Calculated properties

r²SCAN with spin–orbit coupling gives L12 Mn3Rh (Pm-3m, no. 221) an orbital moment per Rh atom (M ∥ c) of 0.019 μ_B.
r²SCAN0+SOC predicts that Cs2SrSe2O8 (R-3m, no. 166) has a computed E_gap of 7.59 eV.
r²SCAN-L gives NbS (P-6m2, no. 187) a computed E_gap of 0.00 eV.
r²SCAN+U gives NaFe3(PO4)3 (C2/c, no. 15) an elastic stiffness constant C44 of 35.8 GPa, an elastic stiffness constant C55 of 67.6 GPa, an elastic stiffness constant C66 of 37.5 GPa, an elastic stiffness constant C15 of 16.7 GPa, an elastic stiffness constant C25 of -1.0 GPa and an elastic stiffness constant C35 of -9.7 GPa.
DFT (r2SCAN) predicts that the (201) surface plane of Ti4N (Cmmm, no. 65) (terminated by Ti over Ti2N) has a surface formation energy of 2.09 J/m^2.
r²SCAN+U gives La2MgFeO6 (C2/m, no. 12) a formation energy from the elements of -2.99 eV/atom.
DFT (r2SCAN) gives La4Ag3Au (P4/mmm, no. 123) a computed band gap in the presence of spin-orbit coupling of 0.00 eV.
DFT (r2SCAN) gives HfNi2Si2 (I4/mmm, no. 139) a phonon energy at which the cumulative resistivity at 77 K reaches 50% of its total of 15 meV.
r²SCAN+U predicts that MnHfO3 (R3c) has a maximum magnetic moment on an individual atom of 4.17 μ_B, a magnetic polarization J of 0.00 T and an energy by which FM order is favored over the best competing order of -24 meV per magnetic atom.
hybrid DFT (HSE06) predicts that BaTiAsPS8 (P3, no. 143) has a cell volume per atom of 22.9 Å³ per atom.
DFT (r2SCAN) predicts that NiRh2Pt (P4mm) has a Néel point of 191 K, a magnetic transition temperature (MFA) of 241 K and a magnon band width of 647 meV.
hybrid DFT (HSE06) predicts that Rb4NaHg3F12 (Im-3m, no. 229) has a size of the largest magnetic moment inside any mercury atomic sphere of 0.12 μ_B.
DFT (r2SCAN) gives ScSn (Cmcm) a shortest Sc–Sn distance of 2.93 Å.
hybrid DFT (HSE06) predicts that Pb3CdSe3Te (R3m, no. 160) has a cell volume per atom of 28.9 Å³ per atom.
MACE-MPA-0 (machine-learned potential) gives CoCu4Al2 (I4mm) (remark: without LO-TO splitting) a highest optical phonon frequency at Γ of 270 1/cm.
r²SCAN+rVV10 with HSE06 band edges gives a Sb-on-Ge substitution (SbGe) in GeS2 (P42/nmc, no. 137) a (+/0) CTL above the VBM of 1.12 eV, a (+/0) CTL below the CBM of 1.14 eV, a (0/-) CTL above the VBM of 1.36 eV and a (0/-) CTL below the CBM of 0.91 eV.